First-principles data

compound & space group & functional & result \\
\hline
Co2SeS & P2 & r2SCAN+rVV10 & distance between the nearest cobalt and sulfur atoms 2.21 Å; distance between the nearest cobalt and selenium atoms 2.34 Å \\
C10H9ClN2O & P-1 & r2SCAN+rVV10 & distance between the nearest carbon and chlorine atoms 1.74 Å \\
Co$_2$CaAsN & No. 63 & r2SCAN & distance between the nearest cobalt and nitrogen atoms 1.77 Å; distance between the nearest cobalt and arsenic atoms 2.36 Å; distance between the nearest calcium and nitrogen atoms 2.54 Å \\
CrInTl$_2$Br$_6$ & No. 14 & r2SCAN+U+rVV10 & distance between the nearest chromium and bromine atoms 2.54 Å; distance between the nearest indium and bromine atoms 3.04 Å; distance between the nearest thallium and bromine atoms 3.29 Å \\
Ba4LuIr3O12 & R-3m & r2SCAN & distance between the nearest iridium and oxygen atoms 1.95 Å; distance between the nearest lutetium and oxygen atoms 2.16 Å; distance between the nearest barium and oxygen atoms 2.88 Å \\
Y$_2$Te$_2$Se & No. 72 & r2SCAN+rVV10 & distance between the nearest yttrium and selenium atoms 2.82 Å; distance between the nearest yttrium and tellurium atoms 3.03 Å \\
Sr$_2$CuSe$_2$O$_6$Cl$_2$ & No. 14 & r2SCAN+U & distance between the nearest selenium and oxygen atoms 1.67 Å; distance between the nearest copper and oxygen atoms 1.99 Å; distance between the nearest strontium and oxygen atoms 2.54 Å; distance between the nearest copper and chlorine atoms 2.72 Å \\
FeP$_4$O$_{12}$ & No. 62 & r2SCAN+U & distance between the nearest phosphorus and oxygen atoms 1.49 Å; distance between the nearest iron and oxygen atoms 2.00 Å \\
ScFe3 & R-3m & r2SCAN & shortest Fe–Fe distance 2.43 Å; distance between the nearest scandium and iron atoms 2.88 Å \\
La$_2$GeSe & No. 123 & r2SCAN+rVV10 & distance between the nearest lanthanum and germanium atoms 3.08 Å; distance between the nearest lanthanum and selenium atoms 3.08 Å \\
CsRuV₂O₈ & C2/m & r2SCAN & distance between the nearest vanadium and oxygen atoms 1.62 Å; distance between the nearest ruthenium and oxygen atoms 1.92 Å; distance between the nearest cesium and oxygen atoms 3.19 Å \\
HfAgSr$_2$S$_5$ & No. 36 & r2SCAN & distance between the nearest silver and sulfur atoms 2.38 Å; distance between the nearest hafnium and sulfur atoms 2.48 Å; distance between the nearest strontium and sulfur atoms 2.96 Å \\
Pt$_2$Fe$_3$ & No. 139 & r2SCAN & shortest Fe–Fe distance 2.56 Å; distance between the nearest iron and platinum atoms 2.65 Å \\
Bi6RuO12 & P-1 & r2SCAN & distance between the nearest ruthenium and oxygen atoms 1.91 Å; distance between the nearest bismuth and oxygen atoms 2.14 Å \\
SnPd$_2$Ba$_2$ & No. 43 & r2SCAN & distance between the nearest palladium and tin atoms 2.73 Å; distance between the nearest barium and palladium atoms 3.35 Å \\
Ru$_2$Hf$_3$ & No. 123 & r2SCAN & distance between the nearest hafnium and ruthenium atoms 2.79 Å; shortest Hf–Hf distance 3.10 Å \\
Ti4Nb5In2 & C2/m & r2SCAN & distance between the nearest titanium and niobium atoms 2.70 Å; shortest Nb–Nb distance 2.75 Å; distance between the nearest titanium and indium atoms 2.93 Å \\
In$_3$AuPdSc$_3$ & No. 174 & r2SCAN & distance between the nearest scandium and palladium atoms 2.78 Å; distance between the nearest scandium and gold atoms 2.86 Å; distance between the nearest palladium and indium atoms 2.92 Å \\
Fe$_{14}$Sr$_{14}$O$_{39}$ & No. 1 & r2SCAN+U & distance between the nearest iron and oxygen atoms 1.82 Å; distance between the nearest strontium and oxygen atoms 2.53 Å \\
AlRu$_3$Sc$_2$ & No. 65 & r2SCAN & distance between the nearest ruthenium and aluminum atoms 2.65 Å; distance between the nearest scandium and ruthenium atoms 2.68 Å \\
AgCu2InF8 & I-4 & r2SCAN & distance between the nearest copper and fluorine atoms 1.90 Å; distance between the nearest indium and fluorine atoms 2.14 Å; distance between the nearest silver and fluorine atoms 2.39 Å \\
YCmS3 & Cmcm & r2SCAN & distance between the nearest yttrium and sulfur atoms 2.67 Å; minimum Cm–S interatomic distance 2.76 Å \\
Zn$_2$PbRb$_3$F$_9$ & No. 164 & r2SCAN & distance between the nearest zinc and fluorine atoms 2.01 Å; distance between the nearest lead and fluorine atoms 2.40 Å; distance between the nearest rubidium and fluorine atoms 2.96 Å \\
RuFeSc$_4$ & No. 123 & r2SCAN & distance between the nearest scandium and iron atoms 2.72 Å; distance between the nearest scandium and ruthenium atoms 2.74 Å \\
Y$_4$BTe$_3$ & No. 65 & r2SCAN+rVV10 & distance between the nearest yttrium and boron atoms 2.61 Å; distance between the nearest yttrium and tellurium atoms 3.01 Å \\
RhPdCu & Pmmn & r2SCAN & distance between the nearest palladium and copper atoms 2.54 Å; shortest Rh–Rh distance 2.64 Å \\
Rb2ThBr5Cl & I4mm & r2SCAN+rVV10 & distance between the nearest thorium and chlorine atoms 2.66 Å; distance between the nearest thorium and bromine atoms 2.82 Å; distance between the nearest rubidium and bromine atoms 3.81 Å \\
InZnAuSc & No. 216 & r2SCAN & distance between the nearest gold and indium atoms 2.89 Å; distance between the nearest scandium and gold atoms 2.89 Å; distance between the nearest scandium and zinc atoms 2.89 Å \\
CoTeO$_4$ & No. 14 & r2SCAN+U & distance between the nearest tellurium and oxygen atoms 1.87 Å; distance between the nearest cobalt and oxygen atoms 2.07 Å \\
TaAuTe$_5$ & No. 63 & r2SCAN+rVV10 & distance between the nearest gold and tellurium atoms 2.76 Å; distance between the nearest tantalum and tellurium atoms 2.86 Å \\
Ga$_3$Zr$_6$C$_2$N & No. 12 & r2SCAN & distance between the nearest zirconium and carbon atoms 2.29 Å; distance between the nearest zirconium and nitrogen atoms 2.29 Å; distance between the nearest zirconium and gallium atoms 2.92 Å \\
MnZr4S8 & F-43m & r2SCAN & distance between the nearest manganese and sulfur atoms 2.39 Å; distance between the nearest zirconium and sulfur atoms 2.54 Å \\